Calculated properties

We ran DFT-r2SCAN on hexagonal MgPdAg (P6_3/mmc, No. 194) and found that its formation energy relative to the convex hull is 81 meV/atom, its energy of cohesion is 3.29 eV/atom, its N(E_F) is 0.31 per eV per atom, its bare linear specific-heat coefficient γ_b is 2.16 mJ/(mol K²) and its ρ is 8.03 g/cm^3.
When amorphous Nb67W24Si9 oxide is calculated with r2SCAN+rVV10 (remark: a learned potential made the glass; the cells have voids), the phonon entropy S_ph (T = 300 K) is 2.42 k_B per atom and the zero-point vibrational energy (ZPVE) is 75.1 meV/atom.
We ran r2SCAN+U on rhombohedral ZnNiFe4O8 (R3m, No. 160) and found that its phonon entropy S_ph(50 K) is 11 J/(mol K), its phonon entropy S_ph(100 K) is 52 J/(mol K), its phonon entropy S_ph(200 K) is 158 J/(mol K), its phonon entropy S_ph(298 K) is 255 J/(mol K), its phonon entropy S_ph(600 K) is 468 J/(mol K) and its phonon entropy S_ph(1000 K) is 638 J/(mol K).
We ran DFT-r2SCAN on Zr3Pd2Cu (P4/mmm) and found that its formation energy relative to the convex hull is 85 meV/atom, its energy of cohesion is 5.29 eV/atom, its N(E_F) is 1.05 per eV per atom, its bare linear specific-heat coefficient γ_b is 14.82 mJ/(mol K²) and its ρ is 8.41 g/cm^3.